First-principles data

crystal, symmetry, method, remark, result
Ti6RuTe2, P-62m, DFT (r2SCAN), -, C11 208 GPa; C12 111 GPa; C13 87.1 GPa; C33 187 GPa; C44 72.7 GPa
V2OF5, "P1, triclinic", r²SCAN+U, -, C24 -26.0 GPa; C25 -1.5 GPa; C26 -3.7 GPa; C34 5.1 GPa; C35 -7.0 GPa; C36 0.7 GPa
C4H8Cl3MoO2, "P-1, triclinic", r²SCAN+rVV10, -, C11 22.2 GPa; C12 14.0 GPa; C13 6.5 GPa; C22 22.4 GPa; C23 6.0 GPa; C33 27.8 GPa
Sc2MgTi, "P4/mmm, tetragonal", DFT (r2SCAN), -, C11 118 GPa; C12 6.6 GPa; C13 48.9 GPa; C33 77.1 GPa; C44 64.8 GPa; C66 22.6 GPa
Ca3Zn7Ga4, "C2/m, monoclinic", DFT (r2SCAN), -, C11 131 GPa; C12 26.1 GPa; C13 26.9 GPa; C22 149 GPa; C23 34.8 GPa; C33 126 GPa
Sn6AsSe3S2, "C2/m, monoclinic", r²SCAN+rVV10, -, C11 97.0 GPa; C12 33.8 GPa; C13 50.5 GPa; C22 84.7 GPa; C23 44.9 GPa; C33 82.4 GPa
Nb4Ru5In, "P4/mmm, tetragonal", DFT (r2SCAN), -, C11 244 GPa; C12 234 GPa; C13 188 GPa; C33 278 GPa; C44 75.9 GPa; C66 81.0 GPa
BiIn3S4, Cc, r²SCAN+rVV10 and r²SCAN, -, C44 11.4 GPa; C55 17.8 GPa; C66 18.1 GPa; C15 0.8 GPa; C25 -5.5 GPa; C35 -8.2 GPa
NiCu3, "C2/m, monoclinic", DFT (r2SCAN), -, C44 93.0 GPa; C55 73.5 GPa; C66 47.6 GPa; C15 13.9 GPa; C25 27.0 GPa; C35 -40.3 GPa
CaC2, "I4/mmm, tetragonal", DFT (r2SCAN), elastically unstable, C11 105 GPa; C12 29.9 GPa; C13 18.9 GPa; C33 235 GPa; C44 -0.6 GPa; C66 45.3 GPa
LaCr2B6, "Immm, orthorhombic", DFT (r2SCAN), -, C44 216 GPa; C55 203 GPa; C66 206 GPa
CaAl2Si6O16, "P1, triclinic", DFT (r2SCAN), -, C45 1.6 GPa; C46 -8.3 GPa; C56 -0.3 GPa
LaAgGeTe3, P21/m, r²SCAN+rVV10, -, C46 -2.6 GPa
TiCu2, P6/mmm, DFT (r2SCAN), -, C11 280 GPa; C12 113 GPa; C13 82.0 GPa; C33 248 GPa; C44 41.7 GPa
Y3CoNi, C2/m, DFT (r2SCAN), -, C44 29.0 GPa; C55 16.2 GPa; C66 28.5 GPa; C15 -1.2 GPa; C25 8.0 GPa; C35 -1.2 GPa
C12H8Cl2CoN4S2, P-1, r²SCAN+rVV10, -, C11 22.4 GPa; C12 13.2 GPa; C13 7.7 GPa; C22 30.9 GPa; C23 8.5 GPa; C33 25.4 GPa
RbFe2Te3, Cmcm, r²SCAN+rVV10, -, C11 28.4 GPa; C12 14.8 GPa; C13 15.7 GPa; C22 27.5 GPa; C23 9.6 GPa; C33 44.4 GPa
Sc2HfZn3, P4/mmm, DFT (r2SCAN), -, C11 128 GPa; C12 78.9 GPa; C13 76.4 GPa; C33 131 GPa; C44 81.5 GPa; C66 78.2 GPa
FrMnBr3, "P6_3/mmc, hexagonal", r²SCAN+U+rVV10, -, C11 32.9 GPa; C12 11.5 GPa; C13 6.7 GPa; C33 45.5 GPa; C44 5.4 GPa
Y2AuSe, Cmcm, DFT (r2SCAN), -, C11 126 GPa; C12 32.1 GPa; C13 85.4 GPa; C22 173 GPa; C23 53.8 GPa; C33 121 GPa
Sr6Ru3O14, "P3, trigonal", PBEsol+U, -, C11 95.7 GPa; C12 32.7 GPa; C13 44.3 GPa; C33 52.1 GPa; C44 38.6 GPa; C14 3.3 GPa
CaEu2SbO6, "P2_1/c, monoclinic", DFT (r2SCAN), -, C44 76.0 GPa; C55 65.5 GPa; C66 71.2 GPa; C15 1.7 GPa; C25 13.2 GPa; C35 -16.4 GPa
GaCrV2O6, "R3, rhombohedral", r²SCAN+U, -, C11 355 GPa; C12 185 GPa; C13 159 GPa; C33 339 GPa; C44 68.7 GPa; C14 4.1 GPa
Mg2In2Bi3, "P-1, triclinic", r²SCAN+rVV10, -, C44 16.3 GPa; C55 18.9 GPa; C66 14.2 GPa; C14 -2.9 GPa; C15 -1.4 GPa; C16 4.5 GPa
Ag2CuPS4, "I-4, tetragonal", DFT (r2SCAN), -, C16 -3.1 GPa
SrCa2IrO6, "P2_1/c, monoclinic", DFT (r2SCAN), -, C11 191 GPa; C12 89.5 GPa; C13 67.9 GPa; C22 214 GPa; C23 52.7 GPa; C33 164 GPa
Y8Ge3PS4, "R-3m, rhombohedral", DFT (r2SCAN), -, C11 148 GPa; C12 41.7 GPa; C13 49.9 GPa; C33 135 GPa; C44 67.1 GPa; C14 -13.7 GPa
Ba2Cu2ZrS5, "C2/m, monoclinic", DFT (r2SCAN), -, C44 30.3 GPa; C55 36.1 GPa; C66 42.4 GPa; C15 2.1 GPa; C25 1.2 GPa; C35 -4.1 GPa
MnTa2S6, "C2/m, monoclinic", r²SCAN+rVV10, -, C46 0.3 GPa
WFe2Pt3, "P4/mmm, tetragonal", DFT (r2SCAN), -, C11 492 GPa; C12 78.4 GPa; C13 166 GPa; C33 370 GPa; C44 128 GPa; C66 70.9 GPa
MgAl2O4, "Imma, orthorhombic", DFT (r2SCAN), -, C11 396 GPa; C12 75.7 GPa; C13 153 GPa; C22 409 GPa; C23 145 GPa; C33 346 GPa
Fe7Ge3, C2/m, DFT (r2SCAN), -, C44 96.2 GPa; C55 42.7 GPa; C66 107 GPa; C15 15.5 GPa; C25 6.6 GPa; C35 -17.7 GPa